Computed values

Formula  Space group  Case  Theory  Remark  Result  experiment
amorphous Sb37S63  -  -  r²SCAN+rVV10  -  density 4.001 g/cc; average bond length d_avg 2.491 Å  -
bcc Ba  -  -  r2SCAN  -  density 3.51 g/cc; energy relative to competing phases 0 meV atom⁻¹  density = 3.59 g/cm³
orthorhombic manganese aluminum germanide (Mn₂AlGe₂)  No. 65  -  r2SCAN  -  density 5.55 g/cc; energy relative to competing phases 67 meV atom⁻¹; cohesive energy (E_coh) 3.69 eV atom⁻¹; density of states at the Fermi energy 0.28 per eV per atom  -
nepheline (Al₄Na₃KSi₄O₁₆)  -  -  r2SCAN  -  density 2.69 g/cc  density = 2.6 g/cm³ (nepheline)
orthorhombic ordered Mg₀.₅Hg₀.₅Te  No. 31  -  HSE06  -  density 6.248 g/cc; ⟨d_NN⟩ 2.771 Å; a 4.277 Å; unit-cell parameter b 8.689 Å; cell length c 6.867 Å; mean distance between the Te site and its first-shell neighbors 2.902 Å  -
Rb2LiBi  Cmcm  -  HSE06  -  density 3.857 g/cc; ⟨d_NN⟩ 3.272 Å; a 11.26 Å; unit-cell parameter b 8.927 Å; cell length c 6.628 Å; Li-site bond length averaged over the 2 nearest neighbours 2.752 Å  -
amorphous Fe83P12Mo5  -  -  r2SCAN  a learned potential made the glass  density 7.50 g/cc  -
tetragonal Rb₂SbBr₅  No. 107  -  r²SCAN+rVV10  -  density 3.96 g/cc; energy relative to competing phases 27 meV atom⁻¹; cohesive energy (E_coh) 2.83 eV atom⁻¹  -
Ruddlesden–Popper Zr₂Ba₃O₇  -  -  r2SCAN  -  density 6.08 g/cc; energy relative to competing phases -1 meV atom⁻¹; cohesive energy (E_coh) 6.59 eV atom⁻¹  -
Tb2Co3Ge5  Ibam  no spin  r2SCAN  -  density 8.89 g/cc; density of states at the Fermi energy 0.611 per eV per atom  -
orthorhombic sodium manganese vanadium oxide (NaMnVO₄)  No. 62  -  r²SCAN+U  -  density 3.70 g/cc; energy relative to competing phases -14 meV atom⁻¹  -
amorphous Sb57Ge8S35  -  -  r²SCAN+rVV10  a learned potential made the glass  density 4.955 g/cc; Young's modulus of elasticity 27.942 GPa; average coordination number 2.793; average bond length d_avg 2.648 Å; energy of formation -0.056 eV atom⁻¹  -
orthorhombic scandium iron boride (ScFe₂B₂)  No. 65  -  r2SCAN  -  density 5.63 g/cc; energy relative to competing phases 261 meV atom⁻¹; cohesive energy (E_coh) 5.43 eV atom⁻¹; density of states at the Fermi energy 0.44 per eV per atom  -
rhombohedral MoNbSi₃C₅  No. 160  -  PBEsol  -  density 4.799 g/cc; ⟨d_NN⟩ 1.924 Å; a 3.128 Å; cell length c 40.80 Å; Nb-site bond length averaged over the 4 nearest neighbours 2.072 Å  -
Hf2Bi  C2/m  -  r²SCAN+D4  -  density 13.42 g/cc; energy relative to competing phases -28 meV atom⁻¹; density of states at the Fermi energy 0.39 per eV per atom  -
GaVO4  Pmn21  -  r²SCAN+U  -  density 5.06 g/cc  -
tetragonal lithium gold gallium telluride (LiAuGa₂Te₄)  No. 121  -  r²SCAN+rVV10  -  density 6.08 g/cc; energy relative to competing phases 45 meV atom⁻¹; cohesive energy (E_coh) 3.13 eV atom⁻¹  -
amorphous B₂₁W₇₉  -  -  r2SCAN  a learned potential made the glass  density 17.3 g/cc  -
hexagonal manganese tantalum sulfide (MnTa₃S₆)  No. 182  -  r²SCAN+rVV10  -  density 7.29 g/cc; energy relative to competing phases -34 meV atom⁻¹; cohesive energy (E_coh) 5.99 eV atom⁻¹; density of states at the Fermi energy 0.27 per eV per atom  -
VMo2O6  P42/mnm  -  r²SCAN+U  -  density 5.70 g/cc; energy relative to competing phases 11 meV atom⁻¹; density of states at the Fermi energy 0.20 per eV per atom  -
tetragonal lithium gallium sulfide (LiGaS₂)  No. 122  -  r²SCAN+rVV10  -  density 2.97 g/cc; cohesive energy (E_coh) 3.89 eV atom⁻¹  LiGaS2 (Pna21): density = 2.94 g/cm³ (calculated X-ray density)
orthorhombic titanium tin hydride (Ti₇Sn₃H₂)  No. 65  -  r2SCAN  -  density 6.28 g/cc; energy relative to competing phases 4 meV atom⁻¹; cohesive energy (E_coh) 4.37 eV atom⁻¹; density of states at the Fermi energy 0.51 per eV per atom  -
monoclinic tin tungsten oxide (SnWO₅)  No. 4  -  r²SCAN+rVV10  -  density 7.62 g/cc; energy relative to competing phases 34 meV atom⁻¹; cohesive energy (E_coh) 5.87 eV atom⁻¹  -
tetragonal copper hafnium oxide (Cu₄HfO₄)  No. 91  -  r2SCAN  -  density 7.23 g/cc; energy relative to competing phases 88 meV atom⁻¹; cohesive energy (E_coh) 5.22 eV atom⁻¹  -
tetragonal zirconium niobium tantalum germanide (ZrNbTa₂Ge₂)  No. 99  -  r2SCAN  -  density 10.68 g/cc; ⟨d_NN⟩ 2.726 Å; a 3.809 Å; cell length c 7.406 Å; Ta-site bond length averaged over the 8 nearest neighbours 2.724 Å  -
monoclinic hafnium tantalum nitride (HfTa₃N₆)  No. 11  -  r2SCAN  -  density 12.29 g/cc; cohesive energy (E_coh) 7.27 eV atom⁻¹; density of states at the Fermi energy 0.20 per eV per atom  -
monoclinic silver copper oxide (AgCuO₃)  No. 9  -  r2SCAN  -  density 6.49 g/cc; cohesive energy (E_coh) 3.35 eV atom⁻¹  -
Fe2GaAl  Pmmm  -  r2SCAN  -  density 6.67 g/cc  -
monoclinic manganese indium fluoride (Mn₃InF₉)  No. 8  -  r²SCAN+U  -  density 3.39 g/cc  -
amorphous Ge₂₂Sb₂₀Se₂₅Te₃₃  -  -  r²SCAN+rVV10  a learned potential made the glass  density 5.34 g/cc  -
rhombohedral Fe-Co compound Fe₆Co  No. 166  -  r2SCAN  -  density 8.10 g/cc  -
amorphous B₅Co₈₉P₆  -  -  r2SCAN  a learned potential made the glass  density 8.529 g/cc; average coordination number 12.2; average bond length d_avg 2.467 Å; energy of formation 0.049 eV atom⁻¹  -